At the HSE06 hybrid DFT level, VCr<sub>4</sub>CuS<sub>8</sub> (P3m1) shows a calculated smallest direct band-gap energy E<sub>g</sub>,dir of 1.06 eV.
At the r²SCAN+rVV10 level, As–Te–Se glass (25 at.% As, 21 at.% Te and 54 at.% Se) (remark: a learned potential made the glass; its conductivities tend to be high) shows a k<sub>min</sub>(300 K) in the Cahill-Pohl model of 0.25 W/m·K, a glass-limit thermal conductivity from Cahill's formula for T ≫ Θ<sub>D</sub> of 0.26 W/m·K, a longitudinal sound velocity v<sub>l</sub> of 2.18 km s⁻¹ and a shear sound velocity of 1.17 km s⁻¹.
According to r2SCAN meta-GGA, actinium oxybromide (AcOBr) (P4/nmm) has a V<sub>zz</sub>(Br) of -1.18 ×10²¹ V/m², an electric field gradient asymmetry η at the bromine nucleus of 0.00, a magnitude of e²qQ/h at the Br site of 8.81 MHz and a highest pure quadrupole resonance frequency of bromine of 4.40 MHz.
At the r²SCAN+rVV10 level, ZnCN<sub>3</sub>H<sub>6</sub>I<sub>3</sub> (P1) shows an avg. Bader vol. (Zn) of 15.5 Å³, an avg. Bader vol. (C) of 4.6 Å³, an avg. Bader vol. (N) of 18.0 Å³, an avg. Bader vol. (H) of 3.5 Å³ and an avg. Bader vol. (I) of 50.5 Å³.
According to r2SCAN meta-GGA, Hf<sub>5</sub>Si (R32) has a lowest q = 0 optical phonon frequency ν<sub>opt</sub> (minus sign if imaginary) of 47.31 cm^-1.
At the AMSET (r²SCAN's bands fitted to HSE06's, with spin-orbit coupling) level, rutile GeO2 (P42/mnm) shows a μ<sub>n</sub> at 300 K from AMSET of 372 cm²/Vs, an n-type PF_max at 300 K calculated with AMSET of 4.6 μW/(cm K²), a Seebeck coefficient calculated with AMSET at 300 K and an electron concentration of 10¹⁹ cm⁻³ of -117 μV/K, a peak n-type ZT at 300 K with an assumed lattice thermal conductivity of 0.13, an electron mobility μ<sub>e</sub> at 300 K along the second-highest-mobility axis (AMSET) of 343 cm²/Vs and a polar optical phonon scattering rate of electrons in the pure crystal at 300 K of 14.9 per ps.
According to r2SCAN meta-GGA, Ta<sub>5</sub>TiC<sub>3</sub> (C2/m) has a DOS at the Fermi level (SOC included) of 0.42 per eV per atom and a cohesive energy per atom with spin-orbit coupling (SOC) of 7.83 eV per atom.
At the r2SCAN meta-GGA level, AlPt<sub>4</sub>La<sub>2</sub>Si<sub>3</sub> (P-4m2) shows a free-carrier plasma frequency of 4.26 eV, a square root of the mean-square Fermi velocity of 5.08 ×10⁵ m/s, a ρ<sub>0</sub> × λ of 14.5 ×10⁻¹⁶ Ω m², a lowest plasma frequency ω<sub>p</sub> of 2.13 eV, a largest principal plasma frequency of 4.99 eV and a resistivity–mean free path product along the best axis of 10.6 ×10⁻¹⁶ Ω m².
At the rVV10 level, a neutral vacant Pt site (site 3 of 4) in Pt<sub>4</sub>S<sub>4</sub>Se<sub>3</sub>Te (Pm) (supercell size: 24 atoms) shows a mean density of states in a window of roughly ±0.4 eV centred on E<sub>F</sub> of 0.280 states/eV per atom.
According to r2SCAN meta-GGA, Zn<sub>2</sub>PtLa<sub>5</sub> (Pbam) has an enthalpy of formation of -0.46 eV per atom.
At the r²SCAN+rVV10 level, K<sub>2</sub>SbCl<sub>5</sub> (P2<sub>1</sub>/c) shows an enthalpy of formation of -1.74 eV per atom.
At the HSE06 + SOC level, electrons in Lu<sub>2</sub>BaO<sub>4</sub> (Fd-3m) shows a S (300 K, doping 1e+18 cm⁻³) of -378 μV/K, a S (300 K, doping 1e+19 cm⁻³) of -190 μV/K and a S (300 K, doping 1e+20 cm⁻³) of -57 μV/K.
According to r²SCAN+rVV10, Pt2Bi5 (C2/c) has a DOS at the Fermi level (SOC included) of 0.44 per eV per atom.
At the PBEsol+DMFT at 600 K level, VSi2N4 (P63/mmc) (double counting: following, bands: pbesol, kelvin: 600) shows a percentage of magnetic-ion-derived states at the poorer edge of the DMFT gap E<sub>g</sub>, reported as 0 if E<sub>g</sub> is zero or set by a wide band of 0.00 %.
According to DFT (PBEsol), HgZnO<sub>2</sub> (C2/c) (biaxially strained by -1.5% in the (001) plane) has a lowest q = 0 optical phonon frequency ν<sub>opt</sub> (minus sign if imaginary) of 41.52 cm^-1.
According to SevenNet-l3i5 (machine-learned potential), gallium orthotantalate (GaTaO<sub>4</sub>) (Cmmm) (uniaxial strain ε = +3% along [010]) has a strain energy E<sub>s</sub> of 5.133 meV per atom and a σ<sub>uniaxial</sub> (tensile > 0) of 4.635 GPa.